Calculated properties

Nb<sub>4</sub>W<sub>5</sub> (I4/mmm) by r²SCAN => 400–700 nm absorption cross section per volume of a sphere in water in the small-particle limit 12 μm²/μm³, 700–1350 nm absorption cross section per volume of a sphere in water in the small-particle limit 4.1 μm²/μm³
LaNi12B6 (Cmc21) by r²SCAN => 400–700 nm absorption cross section per volume of a sphere in water in the small-particle limit 19 μm²/μm³, 700–1350 nm absorption cross section per volume of a sphere in water in the small-particle limit 5.1 μm²/μm³
CaIr<sub>2</sub>GeSi (I4mm) by r²SCAN => 400–700 nm absorption cross section per volume of a sphere in water in the small-particle limit 18 μm²/μm³, 700–1350 nm absorption cross section per volume of a sphere in water in the small-particle limit 6.6 μm²/μm³
BaMgSn<sub>3</sub> (I4mm) by r²SCAN => 400–700 nm absorption cross section per volume of a sphere in water in the small-particle limit 13 μm²/μm³, 700–1350 nm absorption cross section per volume of a sphere in water in the small-particle limit 5.0 μm²/μm³
HfNbPd (P4/nmm) by r²SCAN => 400–700 nm absorption cross section per volume of a sphere in water in the small-particle limit 13 μm²/μm³, 700–1350 nm absorption cross section per volume of a sphere in water in the small-particle limit 5.0 μm²/μm³
YHf<sub>2</sub>Ga<sub>9</sub> (P4/mmm) by r²SCAN => 400–700 nm absorption cross section per volume of a sphere in water in the small-particle limit 12 μm²/μm³, 700–1350 nm absorption cross section per volume of a sphere in water in the small-particle limit 3.8 μm²/μm³
Co<sub>2</sub>HfSi (Fm-3m) by r²SCAN => 400–700 nm absorption cross section per volume of a sphere in water in the small-particle limit 6.5 μm²/μm³, 700–1350 nm absorption cross section per volume of a sphere in water in the small-particle limit 3.3 μm²/μm³
Pd<sub>6</sub>S (P-31c) by r²SCAN => 400–700 nm absorption cross section per volume of a sphere in water in the small-particle limit 17 μm²/μm³, 700–1350 nm absorption cross section per volume of a sphere in water in the small-particle limit 4.6 μm²/μm³
CaPtBi (Pnma) by r²SCAN => 400–700 nm absorption cross section per volume of a sphere in water in the small-particle limit 15 μm²/μm³, 700–1350 nm absorption cross section per volume of a sphere in water in the small-particle limit 5.7 μm²/μm³
C15 CuBe<sub>2</sub> by r²SCAN => 400–700 nm absorption cross section per volume of a sphere in water in the small-particle limit 17 μm²/μm³, 700–1350 nm absorption cross section per volume of a sphere in water in the small-particle limit 6.6 μm²/μm³
HfFe4Rh (F-43m) by r²SCAN => 400–700 nm absorption cross section per volume of a sphere in water in the small-particle limit 14 μm²/μm³, 700–1350 nm absorption cross section per volume of a sphere in water in the small-particle limit 3.4 μm²/μm³
Ta<sub>2</sub>Pd (P4/nmm) by r²SCAN => 400–700 nm absorption cross section per volume of a sphere in water in the small-particle limit 11 μm²/μm³, 700–1350 nm absorption cross section per volume of a sphere in water in the small-particle limit 4.6 μm²/μm³
EuPd<sub>3</sub> (Pm-3m) by r²SCAN => 400–700 nm absorption cross section per volume of a sphere in water in the small-particle limit 12 μm²/μm³, 700–1350 nm absorption cross section per volume of a sphere in water in the small-particle limit 6.4 μm²/μm³
Tm<sub>5</sub>S<sub>7</sub> (C2/m) by r²SCAN => 400–700 nm absorption cross section per volume of a sphere in water in the small-particle limit 2.9 μm²/μm³, 700–1350 nm absorption cross section per volume of a sphere in water in the small-particle limit 11 μm²/μm³
V<sub>2</sub>WMn<sub>3</sub> (P4/mmm) by r²SCAN => 400–700 nm absorption cross section per volume of a sphere in water in the small-particle limit 10 μm²/μm³, 700–1350 nm absorption cross section per volume of a sphere in water in the small-particle limit 5.5 μm²/μm³
Sc<sub>2</sub>CrC<sub>3</sub> (Pbam) by r²SCAN => 400–700 nm absorption cross section per volume of a sphere in water in the small-particle limit 17 μm²/μm³, 700–1350 nm absorption cross section per volume of a sphere in water in the small-particle limit 7.4 μm²/μm³
Zr<sub>4</sub>Ni<sub>3</sub>Rh (Pmm2) by r²SCAN => 400–700 nm absorption cross section per volume of a sphere in water in the small-particle limit 13 μm²/μm³, 700–1350 nm absorption cross section per volume of a sphere in water in the small-particle limit 4.8 μm²/μm³
PdPt<sub>6</sub>Sn (P4/mmm) by r²SCAN => 400–700 nm absorption cross section per volume of a sphere in water in the small-particle limit 15 μm²/μm³, 700–1350 nm absorption cross section per volume of a sphere in water in the small-particle limit 4.2 μm²/μm³
BaRh2In (P63/mmc) by r²SCAN => 400–700 nm absorption cross section per volume of a sphere in water in the small-particle limit 17 μm²/μm³, 700–1350 nm absorption cross section per volume of a sphere in water in the small-particle limit 6.3 μm²/μm³
Ru<sub>2</sub>NbIn (P4/mmm) by r²SCAN => 400–700 nm absorption cross section per volume of a sphere in water in the small-particle limit 7.5 μm²/μm³, 700–1350 nm absorption cross section per volume of a sphere in water in the small-particle limit 2.3 μm²/μm³
Sc<sub>5</sub>Ni<sub>4</sub>Pd (P4/mmm) by r²SCAN => 400–700 nm absorption cross section per volume of a sphere in water in the small-particle limit 22 μm²/μm³, 700–1350 nm absorption cross section per volume of a sphere in water in the small-particle limit 8.5 μm²/μm³
Sc<sub>6</sub>GaTe<sub>5</sub> (C2/m) by r2SCAN+rVV10 => 400–700 nm absorption cross section per volume of a sphere in water in the small-particle limit 15 μm²/μm³, 700–1350 nm absorption cross section per volume of a sphere in water in the small-particle limit 9.2 μm²/μm³
YNiPdIn (F-43m) by r²SCAN => 400–700 nm absorption cross section per volume of a sphere in water in the small-particle limit 33 μm²/μm³, 700–1350 nm absorption cross section per volume of a sphere in water in the small-particle limit 5.9 μm²/μm³
Rh<sub>5</sub>Ir<sub>6</sub>Zn (Immm) by r²SCAN => 400–700 nm absorption cross section per volume of a sphere in water in the small-particle limit 7.1 μm²/μm³, 700–1350 nm absorption cross section per volume of a sphere in water in the small-particle limit 1.5 μm²/μm³